DFT results

tetragonal HgCdTe2 (100) [zincblende (110)]/sulvanite-type Cu3TaTe4 (110) junction
functional: r²SCAN+rVV10
work of separation: 0.515 J/m^2
closest atomic contact across the interface: 2.48 Å
interfacial dipole shift: 0.247 eV

Cd5Se4S (P3m1)
functional: r²SCAN+rVV10
spontaneous polarisation: 49.7 μC/cm²
barrier height for polarisation switching, upper bound: 85.7 meV per atom
polar double-well depth (upper bound): 85.7 meV per atom
upper bound on the ideal switching field: 24.9 MV/cm
excess energy of the non-polar reference phase over the polar crystal: 85.7 meV per atom

BaCa5Ag6 (Cmmm)
functional: r2SCAN meta-GGA
spectral reflectance R(λ) at 450 nm: 51 %
spectral reflectance R(λ) at 550 nm: 53 %
spectral reflectance R(λ) at 633 nm: 47 %
spectral reflectance R(λ) at 650 nm: 47 %

Na on a GaAs (001) substrate
functional: r2SCAN meta-GGA
energy per unit interface area: -0.542 J/m^2

V5Te8 (P-3m1)
functional: r²SCAN+rVV10
Te-site μ_spin magnitude (incl. SOC): 0.17 Bohr magnetons
total spin mag. moment incl. SO coupling: 9.38 μB per formula unit

Ag5Se2F2 (C2/m)
functional: r2SCAN meta-GGA
spectral width of the hyperbolic regime: 0.38 eV
interband ε2 averaged over 800–2500 nm: 7.9

ordered W0.75Mo0.25S1.75Se0.25, two-dimensional crystal
functional: HSE06 hybrid DFT
remark: doubtful
electron affinity (EA): 3.80 eV

Sn6H18F2N2Pd (C2/m), at 1.5 GPa
functional: DFT-LDA
computed direct band gap: 1.890 eV